Simulation summary

Calculations on conduction-band electrons in monoclinic Al3O6Y (C2/c) with r²SCAN + spin-orbit coupling yield a Seebeck coefficient at 600 K (doping 1e+18 per cm³) of -499 μV/K, a Seebeck coefficient at 600 K (doping 1e+19 per cm³) of -304 μV/K, a Seebeck coefficient at 600 K (doping 1e+20 per cm³) of -129 μV/K and a Seebeck coefficient at 600 K (doping 1e+21 per cm³) of -29 μV/K.